With r2SCAN, we obtain for FeGaGe2 (space group P-3m1) a unit cell volume (4 atoms) of 67.32 Å³.
With WC, we obtain for CrRh4 (space group I4/m) a unit cell volume (10 atoms) of 133.9 Å³.
Calculations on VO(AsO4) (space group P4/n) with r2SCAN+rVV10 yield a unit cell volume (Z = 2) of 160.0 Å³.
With r2SCAN, we obtain for TaVCo2 (space group P2_1/m) a unit cell volume of 103.6 Å³ and a number of atoms in the cell of 8.
Calculations on KNdSe2 (space group R-3m) with PBEsol (remark: not the ground state) yield a unit cell volume (hexagonal axes, 12 atoms) of 357.5 Å³ and a volume per atom of 29.79 Å³.
With r2SCAN, we obtain for Mo3PtCuN (space group P2_13) a unit cell volume (24 atoms) of 308.6 Å³.
With revPBE, we obtain for Pb3Bi(PO4)3 (space group Cc) a unit cell volume of 1232 Å³, a number of atoms in the cell of 76 and a volume per atom of 16.21 Å³.
Calculations on CsO (space group Immm) with PBE yield a unit cell volume (8 atoms) of 219.4 Å³.